Computed values

HISS run on orthorhombic GaInSb2Te6 (Imm2) finished: volume of the conventional unit cell = 599.8 Å³, number of atoms in the cell = 20
DFT-PBEsol run on orthorhombic InGa3AlP3As2 (C222) (remark: doubtful: it relaxed to a cell whose proportions differ from the given one's by over 8%) finished: volume of the conventional unit cell = 887.3 Å³, number of atoms in the cell = 40
DFT-r2SCAN run on orthorhombic ThH2S (Pmmn) finished: volume of the conventional unit cell (Z = 2) = 114.6 Å³
r2SCAN+D3(BJ) run on 3C-Ag finished: volume of the conventional unit cell = 67.57 Å³, number of atoms in the cell = 4
DFT-HSE06 run on monoclinic CdSnAsSb (Cm) finished: volume of the conventional unit cell (8 atoms) = 253.5 Å³, volume per atom = 31.69 Å³
DFT-r2SCAN run on BaTi2As2O (P4/mmm) finished: volume of the conventional unit cell = 120.1 Å³, number of atoms in the cell = 6
DFT-PBEsol run on tetragonal TaW8 (I4/mmm) finished: volume of the conventional unit cell (18 atoms) = 285.9 Å³
PET-OMat-S (machine-learned potential) run on tetragonal Pd3FeAg2 (P4/mmm) finished: volume of the conventional unit cell = 93.90 Å³, number of formula units Z = 1, volume per atom = 15.65 Å³
optB88-vdW run on monoclinic Sn2S3Te (Pm) finished: volume of the conventional unit cell = 158.4 Å³, number of atoms in the cell = 6
r2SCAN+D3(BJ) run on Cu2In2SeS3 (C2) finished: volume of the conventional unit cell = 346.4 Å³, number of formula units Z = 2
PET-OMAD-S (machine-learned potential) run on rhombohedral TaNbC2 (R-3m) finished: volume of the conventional unit cell (hexagonal axes, 12 atoms) = 131.9 Å³, volume per atom = 10.99 Å³
r2SCAN+rVV10 run on rhombohedral HgSnI2 (R3m) finished: volume of the conventional unit cell (hexagonal axes, Z = 3) = 481.4 Å³
PET-OMAD-S (machine-learned potential) run on galena (PbS) (Fm-3m) finished: volume of the conventional unit cell = 205.9 Å³, number of formula units Z = 4
MS2 run on trigonal TlPbGaF6 (P3) finished: volume of the conventional unit cell (Z = 1) = 144.0 Å³, volume per atom = 16.00 Å³
DFT-r2SCAN run on monoclinic Cu3Co2Pt4 (C2/m) finished: volume of the conventional unit cell (18 atoms) = 240.9 Å³
HSEsol run on Ba7EuZr2Ti6O24 (R3m) finished: volume of the conventional unit cell (hexagonal axes, Z = 3) = 1548 Å³
HSE06+D3 run on CdCr2S4 thiospinel (remark: D3 may have made this false) finished: volume of the conventional unit cell (Z = 8) = 1045 Å³, volume per atom = 18.66 Å³
r2SCAN+D3(BJ)-ATM+SOC run on monoclinic CuAlTe2 (Pm) finished: volume of the conventional unit cell = 106.2 Å³, number of atoms in the cell = 4
r2SCAN+rVV10 run on tetragonal Na8HgTe4 (P4/mmm) finished: volume of the conventional unit cell (Z = 2) = 785.7 Å³
PW91 run on monoclinic HfTi3Si2Ge2 (Pm) finished: volume of the conventional unit cell = 130.0 Å³, number of atoms in the cell = 8
DFT-PBEsol run on Ti3Pt2NiGe3 (P3m1) finished: volume of the conventional unit cell (Z = 1) = 147.8 Å³
DFT-r2SCAN run on monoclinic Fe3IrCd (P2/m) finished: volume of the conventional unit cell (Z = 2) = 139.9 Å³
SevenNet-0 (machine-learned potential) run on orthorhombic V2Ag5Au3 (Amm2) (remark: doubtful: it relaxed to a cell whose proportions differ from the given one's by over 8%) finished: volume of the conventional unit cell (Z = 2) = 340.0 Å³, volume per atom = 17.00 Å³
LAK run on monoclinic HfSn2TiO8 (C2/m) finished: volume of the conventional unit cell = 288.0 Å³, number of atoms in the cell = 24
r2SCAN+rVV10 run on orthorhombic Rb2PtTe2 (Immm) finished: volume of the conventional unit cell = 343.3 Å³, number of atoms in the cell = 10, volume per atom = 34.33 Å³
DFT-PBEsol run on monoclinic Zr3SiO8 (P2/m) finished: volume of the conventional unit cell (Z = 1) = 137.6 Å³, volume per atom = 11.47 Å³
DFT-r2SCAN run on tetragonal FePt4 (I4/m) finished: volume of the conventional unit cell (Z = 2) = 148.4 Å³
DFT-PBEsol run on monoclinic RbKTl2BrCl3 (Pm) finished: volume of the conventional unit cell (8 atoms) = 266.7 Å³
HISS run on tetragonal Ru2Ni (I4/mmm) finished: volume of the conventional unit cell = 73.50 Å³, number of atoms in the cell = 6
DFT (LDA) run on defect chalcopyrite CdGa2Se4 finished: volume of the conventional unit cell (14 atoms) = 338.7 Å³, volume per atom = 24.19 Å³
DFT-r2SCAN run on hexagonal Mg5Au3 (P6_3/mcm) finished: volume of the conventional unit cell = 307.2 Å³, number of atoms in the cell = 16
DFT-r2SCAN run on tetragonal TiMnTe8 (P422) finished: volume of the conventional unit cell = 311.0 Å³, number of formula units Z = 1, volume per atom = 31.10 Å³